Simulation summary

Calculations on TiFeGe (F-43m, No. 216) with r²SCAN yield a spin polarisation of the current of 0.0 %, a lowest plasma frequency of any direction of 2.16 eV, a highest plasma frequency of any direction of 2.16 eV, a resistivity times mean free path of 26.0 10⁻¹⁶ Ω m², a resistivity times mean free path, along the best axis of 26.0 10⁻¹⁶ Ω m² and a resistivity times mean free path, along the worst axis of 26.0 10⁻¹⁶ Ω m².
Calculations on Sr2MnGe2O7 melilite with r²SCAN yield a formation energy of -2.4 eV per atom.